First-principles data

monoclinic TbNi2B2 [No. 15]; DFT (PBE); conventional cell volume (20 atoms): 243.8 Å³